DFT results

HSEsol predicts that CdTl4Cl6 (Im-3m) has a unit cell volume (22 atoms) of 727.1 Å³.

DFT (r2SCAN) gives AlZnFe2 (P4/mmm) a unit cell volume of 50.88 Å³ and a number of formula units Z of 1.

DFT (PBEsol) predicts that Pt2HfMgAs2 (I-42d) has a conventional cell volume of 452.8 Å³, a number of atoms in the cell of 24 and a volume per atom of 18.87 Å³.

DFT (r2SCAN) gives CuAg2NaTe2 (R3m) a unit-cell volume (hexagonal axes) of 436.9 Å³, a number of formula units Z of 3 and a volume per atom of 24.27 Å³.

DFT (PBEsol) predicts that Pt3Pd3Co2 (Fmmm) has a volume of the conventional unit cell (32 atoms) of 443.8 Å³ and a volume per atom of 13.87 Å³.

DFT (PBEsol) predicts that GaAg3Pd4 (I4/mmm) has a volume of the unit cell of 243.3 Å³ and a number of atoms in the cell of 16.

DFT (r2SCAN) gives BeMgSe2 (Pna21) a unit cell volume of 341.9 Å³, a number of atoms in the cell of 16 and a volume per atom of 21.37 Å³.

rVV10 predicts that GeIn4STe6 (P-3m1) has a unit cell volume (12 atoms) of 366.6 Å³.

PBE+D3 predicts that Cd3S2Se (C2) has a volume of the unit cell (12 atoms) of 280.2 Å³.

DFT (PBE) predicts that Nb2SrBaO6 (P4/mmm) has a conventional cell volume of 139.0 Å³ and a number of formula units Z of 1.

rev-vdW-DF2 gives K2CuRhCl6 (C2/m) a unit cell volume (20 atoms) of 479.2 Å³.

DFT (PBEsol) gives rock-salt CdTe a volume of the unit cell of 215.3 Å³, a number of atoms in the cell of 8 and a volume per atom of 26.91 Å³.

rev-vdW-DF2 predicts that ordered W0.5Mo0.5O3 (Pmn21) has a cell volume V (16 atoms) of 203.8 Å³.

DFT (r2SCAN) gives Th2AgAuIn2 (P63mc) a conventional cell volume of 319.2 Å³ and a number of atoms in the cell of 12.

DFT (r2SCAN) gives Au5Mn (Cmmm) a conventional cell volume of 206.5 Å³ and a number of atoms in the cell of 12.

DFT (r2SCAN) predicts that Sn2AlY2 (Immm) has a cell volume V of 254.4 Å³ and a number of formula units Z of 2.

vdW-DF2 gives ordered GaTe0.5S0.5 (Cm) a unit cell volume of 244.0 Å³ and a number of atoms in the cell of 8.

DFT (PBEsol) gives ScInN2 (C2/m) a volume of the conventional unit cell of 284.4 Å³ and a number of formula units Z of 6.

RPBE predicts that ordered Cs0.5Rb0.5Br (R-3m) has a unit cell volume (hexagonal axes, 12 atoms) of 620.0 Å³.

rSCAN predicts that breithauptite (NiSb) has a unit-cell volume of 68.32 Å³ and a number of formula units Z of 2.

DFT (r2SCAN) gives CdYCsBr6 (P312) a volume of the conventional unit cell (Z = 1) of 369.8 Å³ and a volume per atom of 41.09 Å³.

DFT (LDA) predicts that LaSr2NaTe4 (P2/m) has a unit cell volume (8 atoms) of 268.4 Å³.

DFT (r2SCAN) gives La2O3 (P42/mcm) a volume of the unit cell (Z = 2) of 189.1 Å³ and a volume per atom of 18.91 Å³.

DFT (r2SCAN) gives RuFe7 (Im-3m) a unit cell volume of 194.8 Å³ and a number of formula units Z of 2.